BaPdCuSb$_2$ [#129], neutral C in an interstitial position, 30-atom supercell, elemental reference states; LDA (remark: doubtful: it includes the strain energy of another functional's geometry); formation energy E$_f$ 2.88 eV
ScPt$_7$ [#225], neutral missing Pt atom (next to 12 Pt), 32-site supercell, μ_Sc at the Sc-rich limit; HSE06 (remark: doubtful: it includes the strain energy of another functional's geometry); formation energy E$_f$ 1.14 eV
La$_2$Pt$_4$GaAl$_3$ [#115], neutral H in an interstitial position, 40-atom supercell, elemental reference states; optB86b-vdW (remark: doubtful: it includes the strain energy of another functional's geometry); formation energy E$_f$ 0.00 eV
Ca2RhPt3Si4 [P-4m2], neutral Ca-on-Pt antisite (4-fold site), 40-atom cell, from the pure elements; PET-MAD-S 1.6 (machine-learned potential); formation energy E$_f$ 3.49 eV
CaLa2Ag6 [P6/mmm], neutral Ag interstitial, 27-atom cell, from the pure elements; PBEsol; formation energy E$_f$ 0.18 eV
CrZnSF$_5$ [#1], neutral antisite Cr on the Zn sublattice (3-fold site), 32-atom supercell, elemental reference states; r2SCAN; formation energy E$_f$ -1.09 eV
Ba$_2$NiCuP$_2$ [#187], neutral missing P atom, Wyckoff 1d, x = 1/3, y = 2/3, z = 0.5, phosphorus-rich growth; r2SCAN; formation energy E$_f$ 2.89 eV
La$_5$Zn$_2$Te [#140], neutral Te self-interstitial, 32-atom supercell, elemental reference states; PBEsol (remark: doubtful); formation energy E$_f$ -1.46 eV
AlBN$_2$ [#115], neutral missing N atom (next to 4 Al), 32-atom supercell, elemental reference states; HSE06 (remark: doubtful: it includes the strain energy of another functional's geometry); formation energy E$_f$ 5.22 eV
CrPt [P4/mmm], neutral Cr vacancy, 32-atom cell, Cr-rich; r2SCAN (remark: not the ground state; doubtful: it includes the strain energy of another functional's geometry); formation energy E$_f$ -7.06 eV
perovskite-type ErRh3B, neutral point defect v_Er, at the Er-rich extreme; r2SCAN; formation energy E$_f$ 6.63 eV
magnesium scandium sulfide [#227], neutral missing Mg atom, Mg-rich chemical potentials; r2SCAN; formation energy E$_f$ 5.91 eV
Y$_6$Te$_3$Se$_2$ [#12], neutral missing Y atom (next to 3 Se and 3 Te), 33-atom supercell, elemental reference states; PET-OMat-S (machine-learned potential); formation energy E$_f$ 0.99 eV
Ga$_6$P$_4$AsSb [#6], neutral antisite Sb on the P sublattice (site 1 of 4), 24-atom supercell, elemental reference states; vdW-DF-C09 (remark: doubtful: it includes the strain energy of another functional's geometry); formation energy E$_f$ 1.02 eV
Sc$_5$Al$_3$N$_8$ [#99], neutral antisite Al on the Sc sublattice (site 1 of 4), 32-atom supercell, elemental reference states; HSE06 (remark: doubtful: it includes the strain energy of another functional's geometry); formation energy E$_f$ 2.17 eV
tin(II) sulfide [#11], neutral O in an interstitial position, 32-site supercell, μ_Sn at the Sn-rich limit; r2SCAN+rVV10; formation energy E$_f$ -0.71 eV
Ba$_2$CdTeO$_6$ [#148], neutral missing O atom, 30-atom supercell, elemental reference states; MACE-MPA-0+D3(BJ) (machine-learned potential); formation energy E$_f$ 3.09 eV
In$_3$Al$_5$N$_6$P$_2$ [#156], neutral antisite Al on the In sublattice (site 2 of 3), 64-atom supercell, elemental reference states; vdW-DF2 (remark: doubtful: it includes the strain energy of another functional's geometry); formation energy E$_f$ -4.07 eV
PtNi$_5$Al$_6$ [#47], neutral missing Al atom (next to 6 Al and 8 Ni), 24-atom supercell, elemental reference states; r2SCAN; formation energy E$_f$ 2.85 eV
Mn$_4$Co$_3$Ni [#123], neutral antisite Co on the Mn sublattice (next to 4 Co and 4 Ni), 32-atom supercell, elemental reference states; MACE-MPA-0 (machine-learned potential); formation energy E$_f$ 0.67 eV
Ti$_4$Fe$_5$Al [#123], neutral missing Al atom, 40-atom supercell, elemental reference states; PBEsol; formation energy E$_f$ 4.66 eV
zinc silicate-II, neutral missing O atom, O-rich chemical potentials; r2SCAN; formation energy E$_f$ 5.37 eV
FeBiO$_4$ [#65], neutral antisite Bi on the Fe sublattice, 24-atom supercell, elemental reference states; OFR2 (remark: doubtful: it includes the strain energy of another functional's geometry); formation energy E$_f$ 0.32 eV
Sr$_2$Zn$_4$GeSi$_3$ [#115], neutral H in an interstitial position, 30-atom supercell, elemental reference states; BEEF-vdW (remark: doubtful: it includes the strain energy of another functional's geometry); formation energy E$_f$ 0.77 eV